Simulation summary

Formula	Space group	Method	Result
L11 PtAg	R-3m	r2SCAN	energy above hull 0.0 meV/atom; cohesive energy 4.36 eV/atom; states at Fermi level 0.39 per eV per atom; unenhanced Sommerfeld coefficient 1.82 mJ/(mol K²); density 15.7 g/cm³; formation energy with spin-orbit coupling -0.068 eV/atom
LaRhSi	Pnma	r2SCAN	energy above hull 77 meV/atom; cohesive energy 5.66 eV/atom; states at Fermi level 0.22 per eV per atom; unenhanced Sommerfeld coefficient 1.59 mJ/(mol K²); density 7.65 g/cm³